Ag3 F7 Pd1 (Cm) by DFT (r2SCAN) (remark: signs depend on the cell's orientation) => second-harmonic coefficient (d31) 93.1 pm/V, second-harmonic coefficient (d33) 76.3 pm/V, second-harmonic coefficient (d11) 68.8 pm/V, second-harmonic coefficient (d13) 32.7 pm/V, second-harmonic coefficient (d32) 12.0 pm/V, second-harmonic coefficient (d12) -5.74 pm/V
sillenite-type Bi12TiO20 by DFT (r2SCAN) (remark: signs depend on the cell's orientation) => second-harmonic coefficient (d14) -5.30 pm/V
Sr2(NO3)(OH)3 (P-62m) by DFT (r2SCAN) (remark: signs depend on the cell's orientation) => second-harmonic coefficient (d11) -0.48 pm/V
GeSiO4 (I-4) by DFT (r2SCAN) (remark: signs depend on the cell's orientation) => second-harmonic coefficient (d14) 1.14 pm/V, second-harmonic coefficient (d31) -0.54 pm/V
Al4 Cu1 In1 S8 (R3m) by DFT (r2SCAN) (remark: signs depend on the cell's orientation) => second-harmonic coefficient (d22) -7.53 pm/V, second-harmonic coefficient (d33) -5.40 pm/V, second-harmonic coefficient (d31) 5.15 pm/V
Cd1 S1 Se4 Zn4 (Imm2) by DFT (r2SCAN) (remark: signs depend on the cell's orientation) => second-harmonic coefficient (d31) -22.1 pm/V, second-harmonic coefficient (d32) 21.7 pm/V, second-harmonic coefficient (d33) 0.04 pm/V
Cu2 S4 W1 (P-42m) by DFT (r2SCAN) (remark: signs depend on the cell's orientation) => second-harmonic coefficient (d14) 8.85 pm/V
As1 La3 S6 (Cmc21) by DFT (r2SCAN) (remark: signs depend on the cell's orientation) => second-harmonic coefficient (d33) -66.5 pm/V, second-harmonic coefficient (d32) -4.98 pm/V, second-harmonic coefficient (d31) 3.38 pm/V
ZnSnAsP (I212121) by DFT (r2SCAN) (remark: signs depend on the cell's orientation) => second-harmonic coefficient (d14) 139 pm/V
SrAlGeH (P3m1) by DFT (r2SCAN) (remark: signs depend on the cell's orientation) => second-harmonic coefficient (d33) 187 pm/V, second-harmonic coefficient (d31) 33.4 pm/V, second-harmonic coefficient (d22) 18.8 pm/V
B3 O6 Sb1 (C2) by DFT (r2SCAN) (remark: signs depend on the cell's orientation) => second-harmonic coefficient (d22) -1.22 pm/V, second-harmonic coefficient (d14) -1.21 pm/V, second-harmonic coefficient (d23) 0.37 pm/V, second-harmonic coefficient (d16) -0.08 pm/V
Mo1 S2 Se6 W3 (P3m1) by DFT (r2SCAN) (remark: signs depend on the cell's orientation) => second-harmonic coefficient (d22) -13.6 pm/V, second-harmonic coefficient (d33) -1.12 pm/V, second-harmonic coefficient (d31) -0.24 pm/V
Ca1 Ge2 Hf1 O7 (C2) by DFT (r2SCAN) (remark: signs depend on the cell's orientation) => second-harmonic coefficient (d16) -0.71 pm/V, second-harmonic coefficient (d23) 0.69 pm/V, second-harmonic coefficient (d14) -0.58 pm/V, second-harmonic coefficient (d22) -0.17 pm/V